Calculated properties

Formula & Space group & Case & Theory & Remark & Result \\
\hline
ottemannite Sn2S3 & Pnma & holes & HSE06+SOC & - & absolute Seebeck coefficient S(T = 300 K) at doping level N = 1e+18 cm⁻³ 540 μV K⁻¹; absolute Seebeck coefficient S(T = 300 K) at doping level N = 1e+19 cm⁻³ 344 μV K⁻¹; absolute Seebeck coefficient S(T = 300 K) at doping level N = 1e+20 cm⁻³ 161 μV K⁻¹; absolute Seebeck coefficient S(T = 300 K) at doping level N = 1e+21 cm⁻³ 29 μV K⁻¹ \\
AsGa2Al2N5 & R3m, no. 160 & - & DFT (PBEsol) & - & ΔEf -0.5 eV per atom \\
TiTa2Au & P4mm, no. 99 & - & DFT (r2SCAN) & - & average QTAIM atomic volume of Ti 11.0 Å³; average QTAIM atomic volume of Ta 17.8 Å³; average QTAIM atomic volume of Au 22.9 Å³ \\
MgIn3Sn3 & R-3 & - & DFT (r2SCAN) & - & electric field gradient asymmetry η at the tin nucleus 0.71 \\
cubic GaAs(110) with an orthorhombic SrZrO3(001) overlayer & - & - & r2SCAN+rVV10 with HSE06 band edges & - & Ev(SrZrO3) - Ev(GaAs) -3.56 eV; Ec(SrZrO3) - Ec(GaAs) 0.433 eV \\
AgCdIrH6 & F-43m, no. 216 & - & hybrid DFT (HSE06) & without LO-TO splitting & highest-frequency Γ mode without LO–TO splitting 2135 1/cm \\
SrCaAu4Zn2 & R-3m & - & DFT (r2SCAN) & - & nearest-neighbour Au–Zn distance 2.67 Å; nearest-neighbour Ca–Au distance 3.08 Å; nearest-neighbour Sr–Au distance 3.28 Å \\
C18H20Br2N4O6 & P-1, no. 2 & - & r2SCAN+rVV10 & - & nearest-neighbour C–Br distance 1.89 Å \\
Cr4RuRh & F-43m, no. 216 & - & DFT (r2SCAN) & - & reflectance (λ = 450 nm) 67 %; reflectance (λ = 550 nm) 68 %; reflectance (λ = 633 nm) 65 %; reflectance (λ = 650 nm) 65 % \\
KSmP2S7 & P21/c, no. 14 & - & DFT (r2SCAN) & - & effective mass of electrons 4.00 mₑ \\
Ca4DyO(BO3)3 & Cm, no. 8 & - & DFT (r2SCAN) & 4f levels left out & computed E_gap 5.1 eV \\
Sr2AuCu & Amm2, no. 38 & - & OFR2 & - & density of electronic states g(E) within roughly 0.2 eV on either side of the Fermi level 0.562 states/eV per atom; average Fermi velocity 5.000 10⁵ m/s \\
CsNi(SCN)3 & P21/c, no. 14 & - & DFT (r2SCAN) & - & number of 2p electrons per nitrogen atom in filled states 3.8; band center ε_2p − E_VBM of occupied N states -4.04 eV; number of 3p electrons per sulfur atom in filled states 4.3; band center ε_3p − E_VBM of occupied S states -2.50 eV \\
Zr2CoSi & Amm2 & - & r2SCAN+SOC & - & orbital moment μL of Co for b-axis magnetisation 0.062 μ_B; μ_orb of Co (spins ∥ c) 0.064 μ_B \\
2H-MoSe2 & - & - & r2SCAN+rVV10 & - & mean phonon frequency ⟨ω⟩ for Mo atoms 233 1/cm; mean phonon frequency ⟨ω⟩ for Se atoms 190 1/cm \\
CdThMo3O12 & P63/m, no. 176 & - & DFT (r2SCAN) & - & ΔEf -2.4 eV per atom \\